Within r²SCAN, FrCaH3 [Pm-3m] is found to have an average Fr vibrational frequency ωav of 49 1/cm, an average Ca vibrational frequency ωav of 162 1/cm and an average H vibrational frequency ωav of 720 1/cm.
orthorhombic K2Pt(CN)4 [No. 56] was studied in r²SCAN, where its average K vibrational frequency ωav equals 110 1/cm, its average Pt vibrational frequency ωav equals 118 1/cm, its average C vibrational frequency ωav equals 729 1/cm and its average N vibrational frequency ωav equals 516 1/cm.